crystal, symmetry, case, method, result
Ta3TiN4, Pm-3m, inner-shell 4f7/2 electrons of Ta atoms, HSE06, Fermi-level-referenced binding energy (BE) 23.94 eV
ZrGe2 (zirconium digermanide), Cmcm, "inner-shell 3d electrons of Zr atoms, reference: zirconium, in space group 194", r²SCAN, Fermi-level-referenced binding energy (BE) 179.51 eV; core-level shift 0.71 eV; ΔBE (initial-state contribution) 0.60 eV; core-level shift due to final-state effects 0.11 eV
L12 Ir3Ti, Pm-3m, "inner-shell 2p electrons of Ti atoms, reference: titanium, in space group 194", r²SCAN, Fermi-level-referenced binding energy (BE) 454.21 eV; core-level shift 0.41 eV; ΔBE (initial-state contribution) 0.16 eV; core-level shift due to final-state effects 0.25 eV
Ta2Se, P4/nmm, "inner-shell 3d electrons of Se atoms, reference: 2H-NbSe2, in space group 194", r²SCAN, Fermi-level-referenced binding energy (BE) 55.12 eV; core-level shift 2.02 eV; ΔBE (initial-state contribution) 1.83 eV; core-level shift due to final-state effects 0.19 eV
monoclinic Ta6S, -, "inner-shell 2p electrons of S atoms, reference: 2H-TaS2, in space group 194", r²SCAN, Fermi-level-referenced binding energy (BE) 163.62 eV; core-level shift 2.81 eV; ΔBE (initial-state contribution) 2.60 eV; core-level shift due to final-state effects 0.21 eV
ScGe (scandium monogermanide), Cmcm, inner-shell 2p3/2 electrons of Sc atoms, HSE06, Fermi-level-referenced binding energy (BE) 398.21 eV